{"compound": "UPdCaO6", "space_group": "P-31c", "method": "r²SCAN", "E above hull [meV atom⁻¹]": 79, "cohesive energy [eV atom⁻¹]": 5.58, "ρ [g/cm^3]": 6.41, "spin-orbit-corrected formation energy per atom [eV atom⁻¹]": -2.423}
{"compound": "C16H12O5", "space_group": "P-1", "method": "r2SCAN+rVV10", "E above hull [meV atom⁻¹]": 257, "cohesive energy [eV atom⁻¹]": 5.27, "ρ [g/cm^3]": 1.63}
{"compound": "W2CuErO8", "space_group": "P2/c", "method": "r²SCAN", "remark": "4f levels left out", "E above hull [meV atom⁻¹]": 13, "ρ [g/cm^3]": 8.38, "spin-orbit-corrected formation energy per atom [eV atom⁻¹]": -2.458}
{"compound": "Mg3TeO6", "space_group": "R3", "method": "r²SCAN", "E above hull [meV atom⁻¹]": 10, "cohesive energy [eV atom⁻¹]": 4.77, "ρ [g/cm^3]": 4.65, "spin-orbit-corrected formation energy per atom [eV atom⁻¹]": -2.319, "expt.": "Mg3TeO6 (R-3): density = 4.45 g/cm³ (single crystal, X-ray density, X-ray diffraction)"}
{"compound": "NbTaCu3O8", "space_group": "P1", "method": "r²SCAN", "E above hull [meV atom⁻¹]": 35, "cohesive energy [eV atom⁻¹]": 5.69, "ρ [g/cm^3]": 6.57, "spin-orbit-corrected formation energy per atom [eV atom⁻¹]": -1.931}
{"compound": "Gd4CaON4", "space_group": "I4/m", "method": "r²SCAN", "E above hull [meV atom⁻¹]": 36, "cohesive energy [eV atom⁻¹]": 6.05, "ρ [g/cm^3]": 8.10}
{"compound": "Au2O7Se2", "space_group": "Pba2", "method": "r2SCAN+rVV10", "E above hull [meV atom⁻¹]": 5, "cohesive energy [eV atom⁻¹]": 3.50, "ρ [g/cm^3]": 7.03, "spin-orbit-corrected formation energy per atom [eV atom⁻¹]": -0.519}
{"compound": "NaBa4Al2B8O18Br3", "space_group": "P42nm", "method": "r²SCAN", "E above hull [meV atom⁻¹]": 0.0, "cohesive energy [eV atom⁻¹]": 6.23, "ρ [g/cm^3]": 4.01}
{"compound": "C18H30Cl2O2P2PtS2", "space_group": "P-1", "method": "r2SCAN+rVV10", "E above hull [meV atom⁻¹]": 104, "cohesive energy [eV atom⁻¹]": 4.40, "ρ [g/cm^3]": 1.99, "spin-orbit-corrected formation energy per atom [eV atom⁻¹]": -0.252}
{"compound": "BaCsSbSe4", "space_group": "P21/m", "method": "r2SCAN+rVV10", "E above hull [meV atom⁻¹]": 5, "cohesive energy [eV atom⁻¹]": 3.57, "ρ [g/cm^3]": 4.65, "spin-orbit-corrected formation energy per atom [eV atom⁻¹]": -1.200}
{"compound": "TlMn2In2Cl7", "space_group": "C2/m", "method": "r2SCAN+U+rVV10", "E above hull [meV atom⁻¹]": 30, "ρ [g/cm^3]": 4.13, "spin-orbit-corrected formation energy per atom [eV atom⁻¹]": -1.298}
{"compound": "CaCuO2", "space_group": "P4/mmm", "method": "r²SCAN", "E above hull [meV atom⁻¹]": 8, "cohesive energy [eV atom⁻¹]": 4.92, "ρ [g/cm^3]": 4.84}
{"compound": "C10H13ClN2O4S", "space_group": "C2/m", "method": "r2SCAN+rVV10", "E above hull [meV atom⁻¹]": 241, "cohesive energy [eV atom⁻¹]": 4.62, "ρ [g/cm^3]": 1.56}
{"compound": "C12H8BrCuN2", "space_group": "P-1", "method": "r2SCAN+rVV10", "E above hull [meV atom⁻¹]": 307, "cohesive energy [eV atom⁻¹]": 5.18, "ρ [g/cm^3]": 1.96}
{"compound": "Rb2NaEuCl6", "space_group": "Fm-3m", "method": "r2SCAN+rVV10", "E above hull [meV atom⁻¹]": 40, "cohesive energy [eV atom⁻¹]": 3.62, "ρ [g/cm^3]": 3.09}
{"compound": "SnAg2CaS4", "space_group": "I-42m", "method": "r2SCAN+rVV10", "E above hull [meV atom⁻¹]": 80, "cohesive energy [eV atom⁻¹]": 3.83, "ρ [g/cm^3]": 4.15, "spin-orbit-corrected formation energy per atom [eV atom⁻¹]": -0.789}
{"compound": "PtP4F12", "space_group": "I-43m", "method": "r2SCAN+rVV10", "E above hull [meV atom⁻¹]": 18, "cohesive energy [eV atom⁻¹]": 4.31, "ρ [g/cm^3]": 3.51, "spin-orbit-corrected formation energy per atom [eV atom⁻¹]": -2.491}
{"compound": "Ca2LiAtO6", "space_group": "R-3", "method": "r²SCAN", "E above hull [meV atom⁻¹]": 39, "ρ [g/cm^3]": 5.19, "spin-orbit-corrected formation energy per atom [eV atom⁻¹]": -1.738}
{"compound": "MgGeF6", "space_group": "Fm-3m", "method": "r²SCAN", "E above hull [meV atom⁻¹]": 14, "cohesive energy [eV atom⁻¹]": 4.48, "ρ [g/cm^3]": 3.28}
{"compound": "Li2FeO3", "space_group": "C2/m", "method": "r2SCAN+U", "E above hull [meV atom⁻¹]": 1, "ρ [g/cm^3]": 3.80}
{"compound": "Pd2RaS4", "space_group": "P21/m", "method": "r²SCAN", "E above hull [meV atom⁻¹]": 0.0, "cohesive energy [eV atom⁻¹]": 4.05, "ρ [g/cm^3]": 5.80, "spin-orbit-corrected formation energy per atom [eV atom⁻¹]": -0.982}
{"compound": "AgRhK2H6", "space_group": "P-3m1", "method": "r²SCAN", "E above hull [meV atom⁻¹]": 14, "cohesive energy [eV atom⁻¹]": 2.70, "ρ [g/cm^3]": 3.26}
{"compound": "NpK2I6", "space_group": "R-3", "method": "r2SCAN+rVV10", "E above hull [meV atom⁻¹]": 22, "cohesive energy [eV atom⁻¹]": 3.12, "ρ [g/cm^3]": 4.56, "spin-orbit-corrected formation energy per atom [eV atom⁻¹]": -1.382}
{"compound": "Na2B2S7", "space_group": "C2/c", "method": "r²SCAN", "E above hull [meV atom⁻¹]": 1, "cohesive energy [eV atom⁻¹]": 3.87, "ρ [g/cm^3]": 2.20}
{"compound": "AlInMgO4", "space_group": "P4122", "method": "r²SCAN", "E above hull [meV atom⁻¹]": 51, "cohesive energy [eV atom⁻¹]": 5.39, "ρ [g/cm^3]": 4.95}
{"compound": "FeTl3Na3O8", "space_group": "C2/m", "method": "r²SCAN", "E above hull [meV atom⁻¹]": 47, "cohesive energy [eV atom⁻¹]": 3.68, "ρ [g/cm^3]": 7.02, "spin-orbit-corrected formation energy per atom [eV atom⁻¹]": -1.201}
{"compound": "Mn3CdBr8", "space_group": "R-3m", "method": "r2SCAN+U+rVV10", "E above hull [meV atom⁻¹]": 3, "ρ [g/cm^3]": 4.62}
{"compound": "PuPb2TlCl8", "space_group": "P2/m", "method": "r2SCAN+U", "E above hull [meV atom⁻¹]": 58, "ρ [g/cm^3]": 4.76}
{"compound": "Cs2Ag2CdCl6", "space_group": "R-3m", "method": "r2SCAN+rVV10", "E above hull [meV atom⁻¹]": 64, "cohesive energy [eV atom⁻¹]": 3.01, "ρ [g/cm^3]": 4.04}
{"compound": "BaB2F8", "space_group": "C2/m", "method": "r²SCAN", "E above hull [meV atom⁻¹]": 0.0, "cohesive energy [eV atom⁻¹]": 5.45, "ρ [g/cm^3]": 3.73}
{"compound": "Na3MoP2O8", "space_group": "P-3m1", "method": "r2SCAN+U", "E above hull [meV atom⁻¹]": 24, "ρ [g/cm^3]": 3.51}
{"compound": "WGdO4I", "space_group": "C2/m", "method": "r²SCAN", "E above hull [meV atom⁻¹]": 25, "cohesive energy [eV atom⁻¹]": 6.10, "ρ [g/cm^3]": 6.52, "spin-orbit-corrected formation energy per atom [eV atom⁻¹]": -2.568}